Calculated properties

Task: estimate the PET-OMAD-S (machine-learned potential) result for zinc blende ZrC (#216).
Answer: volume of the unit cell 128.5 Å³ and number of atoms in the cell 8

Task: estimate the PET-OMat-S (machine-learned potential) result for PdPtNi2Ge2Si2 (Pm).
Answer: volume of the unit cell (8 atoms) 116.0 Å³ and volume per atom 14.50 Å³

Q: What does PET-MAD-S 1.6 (machine-learned potential) give for Hf4RhPd (#65)?
A: The unit cell volume is 227.3 Å³, the number of atoms in the cell is 12 and the volume per atom is 18.94 Å³.

Task: estimate the r2SCAN result for rock salt ZnO.
Answer: cell volume 77.72 Å³ and number of formula units Z 4

Q: What does LDA give for BaBe2N2 (#140)?
A: The unit cell volume is 258.9 Å³, the number of formula units Z is 4 and the volume per atom is 12.95 Å³.

Q: What does r2SCAN give for Ti7TaN8 (#225)?
A: The unit-cell volume (64 atoms) is 617.0 Å³.

Q: What does optB88-vdW give for C5H3Br2N (Fmm2)?
A: The cell volume V (Z = 4) is 624.4 Å³ and the volume per atom is 14.19 Å³.

Q: What does r2SCAN give for Sr2TiTaO6 (#123)?
A: The volume of the unit cell is 126.4 Å³ and the number of formula units Z is 1.

Task: estimate the r2SCAN result for Sn4C (#51).
Answer: volume of the conventional unit cell (20 atoms) 512.0 Å³

Q: What does PBE+U give for GdCr4Si2 (#136)?
A: The cell volume V is 203.4 Å³ and the number of atoms in the cell is 14.

Task: estimate the PBEsol result for PtZn2Cu4 (#139).
Answer: unit cell volume 192.4 Å³ and number of atoms in the cell 14

Q: What does r2SCAN give for Y6PN2S3 (C2/m)?
A: The unit cell volume (Z = 2) is 461.8 Å³.